| crystal | space group | method | remark | result |
|---|---|---|---|---|
| copper(I) selenide (Cu₂Se) | P3̄m1, #164 | optPBE-vdW | - | unit cell volume (3 atoms) 49.41 Å³ |
| Cu₂ZnPbTe₄ | Fmm2, #42 | PET-OMat-S (machine-learned potential) | - | volume of the conventional unit cell 966.3 Å³; number of atoms in the cell 32 |
| HfTeCl₂ | R3m, #160 | TPSS | - | conventional cell volume (hexagonal axes, 12 atoms) 269.1 Å³; volume per atom 22.43 Å³ |
| MgTiAuAg | F4̄3m, #216 | DFT (r2SCAN) | - | unit cell volume (Z = 4) 274.3 Å³ |
| Ca2MnTeO6 | Fm-3m | DFT (PBEsol) | not the ground state | cell volume (Z = 4) 493.7 Å³ |
| SrZrN₂ | R3̄m, #166 | DFT-LDA | - | unit cell volume (hexagonal axes, Z = 3) 167.0 Å³ |
| Cu5Pd2O8 | Immm | DFT (r2SCAN) | - | cell volume 379.8 Å³; number of atoms in the cell 30; volume per atom 12.66 Å³ |
| rhombohedral BiAlO3 | R3c | DFT (r2SCAN) | - | unit cell volume (hexagonal axes, Z = 6) 333.9 Å³ |
| Cu₂PbSeTe₂ | Cmc2₁, #36 | DFT (PBEsol) | - | conventional cell volume 655.7 Å³; number of atoms in the cell 24; volume per atom 27.32 Å³ |
| Ag₂ZnO₂ | P2₁/c, #14 | DFT (PBE) | - | unit-cell volume (Z = 4) 300.1 Å³; volume per atom 15.01 Å³ |
| NiCu₂ | P3̄m1, #164 | PET-OMat-S (machine-learned potential) | - | unit cell volume (Z = 1) 34.05 Å³ |
| RbK₂TeF | P4/mmm, #123 | WC | - | cell volume V (Z = 1) 150.3 Å³ |